DFT results

| compound | space group | theory | result |
|---|---|---|---|
| Li5O8Sc2Ta | C2, no. 5 | r²SCAN | total spin moment 0.00 μB/formula unit |
| Y2FeRuSi2 | P-4m2 | r²SCAN | magnetic moment 0.30 μB per formula unit |
| FeCo2B | Pnma | PBE | magnetic moment per formula unit 4.69 μB |
| TiSbTe2 | R-3m | r2SCAN+rVV10 | magnetic moment per formula unit 0.00 μB |